DFT results

Calculations on the HgCd3Te4(100) surface (P-4m2) (Cd2Te2 termination above HgCdTe2, from the bulk band edges) with r²SCAN+rVV10 yield a surface electron affinity of 4.7 eV.
Calculations on Rb6InP3S14 (C2/c) with r²SCAN+rVV10 yield a bulk modulus of 19 GPa.